| crystal | space group | theory | remark | result |
|---|---|---|---|---|
| Sn2La2O5Se2 | I4/mmm | PBEsol | - | conventional cell volume 401.8 Å³; number of formula units Z 2 |
| Zn2Co4ZrHf3 | C2 | PBEsol | doubtful: it relaxed to a cell whose proportions differ from the given one's by over 8% | conventional cell volume 299.7 Å³; number of formula units Z 2; volume per atom 14.98 Å³ |
| calcium thiosilicate (Ca2SiS4) | P21 | r2SCAN | - | conventional cell volume (14 atoms) 313.6 Å³ |
| Ir5Y | P6/mmm | r2SCAN | - | conventional cell volume (6 atoms) 103.0 Å³ |
| CsIn3 | I-4m2 | PBEsol | - | conventional cell volume (24 atoms) 822.6 Å³; volume per atom 34.28 Å³ |
| monteponite (cadmium oxide) | - | PBE | - | conventional cell volume (Z = 4) 108.3 Å³ |
| HgSeO2F | P21/c | r²SCAN+rVV10 | - | conventional cell volume 351.2 Å³; number of formula units Z 4; volume per atom 17.56 Å³ |
| VCdCuO4 | Cmcm | PBE+U | - | conventional cell volume (Z = 4) 369.3 Å³ |
| Zn2CaO3 | P3m1 | rigid-ion Morse (force field) | - | conventional cell volume 82.25 Å³; number of formula units Z 1 |
| Hg3B2F11Cl | R-3 | HSE06+D3 | - | conventional cell volume (hexagonal axes) 1464 Å³; number of formula units Z 6 |
| SnNi2Nb8Si | P422 | PET-OMat-S (machine-learned potential) | - | conventional cell volume 205.5 Å³; number of formula units Z 1 |
| SOCl3 | P1 | r²SCAN+D4 | - | conventional cell volume (Z = 2) 258.6 Å³ |
| SnGeSSe3 | Pm | PET-MAD-S 1.6+D3(BJ) (machine-learned potential) | - | conventional cell volume (12 atoms) 283.7 Å³ |
| NiRuHf2 | P4/mmm | LDA | - | conventional cell volume 62.30 Å³; number of atoms in the cell 4 |
| ZrV2C2 | Immm | HSE06 | - | conventional cell volume 120.7 Å³; number of formula units Z 2 |
| LaSrPSe | R3m | LAK | - | conventional cell volume (hexagonal axes, 12 atoms) 364.6 Å³ |